crystal & symmetry & method & remark & result \\
\hline
Sc3IrZn2 & I4/mmm & DFT (PBEsol) & - & cell volume V 414.6 Å³; number of atoms in the cell 24 \\
Ti3C2 & C2/m & r2SCAN meta-GGA & - & cell volume V 242.4 Å³; number of atoms in the cell 20 \\
K2Li3YO4 & P-1 & r²SCAN+rVV10 & - & cell volume V (Z = 2) 261.6 Å³ \\
Hf2ZrNiPd3As4 & Pm & r2SCAN meta-GGA & - & cell volume V (11 atoms) 193.2 Å³; volume per atom 17.56 Å³ \\
Ca3CdO4 & Pm-3m & r2SCAN meta-GGA & - & cell volume V 108.2 Å³; number of formula units Z 1 \\
MnCo2Al3 & Cmmm & DFT (PBEsol) & not the ground state & cell volume V 138.3 Å³; number of formula units Z 2 \\
InGaAlAs3 & P3m1 & DFT (PBEsol) & - & cell volume V 147.7 Å³; number of formula units Z 1 \\
V2Al3 & C2/m & DFT (PBEsol) & - & cell volume V 142.3 Å³; number of formula units Z 2 \\
Cr6N & P-31m & r2SCAN meta-GGA & - & cell volume V (Z = 1) 74.78 Å³ \\
LiFeF4 & Pnc2 & r2SCAN meta-GGA & - & cell volume V 127.7 Å³; number of formula units Z 2; volume per atom 10.64 Å³ \\
In3AlNAs3 & Cm & DFT-LDA & - & cell volume V (Z = 2) 361.4 Å³; volume per atom 22.59 Å³ \\
rhombohedral aluminum carbide & - & r2SCAN meta-GGA & - & cell volume V (hexagonal axes, Z = 3) 239.9 Å³ \\
Pb2ZrRuO6 & Fm-3m & SevenNet-0 (machine-learned potential) & - & cell volume V (Z = 4) 547.2 Å³ \\
CsInBr3 & P-1 & HSE06 hybrid DFT & - & cell volume V (Z = 2) 456.1 Å³ \\
Fe5Pt3Pd2 & P4/mmm & EAM (force field) & - & cell volume V (Z = 1) 130.2 Å³; volume per atom 13.02 Å³ \\
CsTlTiF6 & P3m1 & PET-MAD-S 1.6 (machine-learned potential) & - & cell volume V (Z = 1) 154.8 Å³ \\
K3Ag2AuAs2 & P2/c & HSE06 hybrid DFT & - & cell volume V 454.3 Å³; number of atoms in the cell 16 \\
niobium nitride & I41md & PET-MAD-S 1.6+D3(BJ) (machine-learned potential) & - & cell volume V 86.34 Å³; number of formula units Z 4 \\
NaLiSe & P4/nmm & r2SCAN meta-GGA & - & cell volume V 119.2 Å³; number of formula units Z 2 \\
Y2FeNiGe4 & Amm2 & SevenNet-0 (machine-learned potential) & - & cell volume V 289.9 Å³; number of formula units Z 2; volume per atom 18.12 Å³ \\
La2BeO4 & P21/c & r2SCAN meta-GGA & - & cell volume V 356.7 Å³; number of atoms in the cell 28; volume per atom 12.74 Å³ \\
Ga3AlBP5 & R3m & r2SCAN meta-GGA & - & cell volume V (hexagonal axes) 559.3 Å³; number of atoms in the cell 30 \\
NbW3B2 & Fmm2 & r2SCAN meta-GGA & - & cell volume V (24 atoms) 302.2 Å³ \\
Sc3VCo4 & R-3m & SevenNet-0 (machine-learned potential) & - & cell volume V (hexagonal axes, Z = 3) 346.2 Å³ \\
D022 vanadium trialuminide & - & DFT (PBE) & - & cell volume V (Z = 2) 117.4 Å³ \\
MgNi3S4 & P-43m & r2SCAN meta-GGA & - & cell volume V (8 atoms) 137.2 Å³; volume per atom 17.15 Å³ \\
Rh2ZrAl & Fm-3m & r2SCAN meta-GGA & - & cell volume V (16 atoms) 249.9 Å³ \\
Sr3CrO5 & I4/mcm & PBE+U & - & cell volume V (Z = 4) 553.0 Å³ \\
ScLiSn & F-43m & DFT (PBE) & - & cell volume V 253.4 Å³; number of atoms in the cell 12; volume per atom 21.11 Å³ \\
alpha-barium pentafluoroaluminate & - & r2SCAN meta-GGA & - & cell volume V 375.5 Å³; number of formula units Z 4; volume per atom 13.41 Å³ \\
V2W4Mo3 & I4/mmm & r2SCAN meta-GGA & - & cell volume V (18 atoms) 273.8 Å³; volume per atom 15.21 Å³ \\
TiAl3-type Pd3In & I4/mmm & r²SCAN-L & - & cell volume V (Z = 2) 130.9 Å³ \\